First-principles data

Within r2SCAN+rVV10, SiLaZrOx glass (Si:La:Zr = 67:20:13) (remark: a learned potential made the glass) is found to have a mean Born charge (La) of 3.94 e, a mean Born charge (O) of -1.91 e, a mean Born charge (Si) of 3.34 e and a mean Born charge (Zr) of 4.55 e.
Within r2SCAN+rVV10, CsGdZnTe2Se (Cmcm) is found to have a volume of 33.3 Å³/atom.
Within r2SCAN+U, SrFeIrO5 (P-1) is found to have an elastic constant (C44) of 54.2 GPa, an elastic constant (C55) of 51.4 GPa, an elastic constant (C66) of 57.9 GPa, an elastic constant (C14) of -2.9 GPa, an elastic constant (C15) of 43.4 GPa and an elastic constant (C16) of -34.6 GPa.
Ca2Pt9Al16 (Immm) was studied in DFT-r2SCAN, where its plasma frequency equals 4.18 eV, its rms Fermi velocity equals 5.87 ×10⁵ m/s, its resistivity times mean free path equals 18.3 ×10⁻¹⁶ Ω m², its lowest plasma frequency equals 2.38 eV, its highest plasma frequency equals 5.82 eV and its resistivity times mean free path along best axis equals 10.6 ×10⁻¹⁶ Ω m².
The point defect Ca_i in HfO glass (atomic ratio Hf:O = 33.3:66.7) (mean over sites) was studied in DFT-HSE06 (remark: this method failed its lab check; a learned potential made the glass; the carrier often lies away from the defect), where its transition level above valence band (+2/+1) equals 4.48 eV, its transition level below conduction band (+2/+1) equals 1.13 eV, its transition level above valence band (+1/0) equals 4.58 eV, its transition level below conduction band (+1/0) equals 1.04 eV, its transition level above valence band (+2/0) equals 4.53 eV and its transition level below conduction band (+2/0) equals 1.09 eV.
Ga2Te5 (Cmc21) (at 300 K) was studied in r2SCAN+rVV10, where its lattice thermal conductivity equals 2.6 W/(m K), its isotopically pure lattice thermal conductivity equals 2.6 W/(m K), its lattice thermal conductivity in 100 nm grains equals 1.9 W/(m K), its lattice thermal diffusivity equals 2.1 mm²/s, its isochoric heat capacity equals 1.24 MJ/(m³ K) and its heat capacity weighted anharmonic linewidth percent of frequency equals 1.5.
Within r2SCAN+U+rVV10, C8H14CoO12 (P-1) is found to have a Curie Weiss temperature of -0.31 K.
Within MACE-MPA-0 (machine-learned potential), Ti3MoIr2 (Cmmm) (+1% biaxial strain in the (001) plane) is found to have a volume of 15.3 Å³/atom.
Within DFT-r2SCAN, a neutral Ge-on-S antisite in Ni5GeS2 (I4/mmm) (32-atom cell, from the pure elements) (remark: doubtful: it includes the strain energy of another functional's geometry) is found to have a defect formation energy of 1.42 eV.
Within DFT-r2SCAN, the (210) surface of CoO2 (P42/mnm) is found to have a work function of 6.98 eV.
The point defect V_O^{0} in Bi4Ta2O11 (P-1) (site 2i at 0.09 0.61 0.12, O-rich) was studied in DFT-r2SCAN, where its defect formation energy equals 3.32 eV.
Ge–As–Te–S glass (20 at.% Ge, 7 at.% As, 34 at.% Te and 39 at.% S) was studied in r2SCAN with HSE06's shift (remark: a learned potential made the glass), where its refractive index at 1550 nm equals 2.878.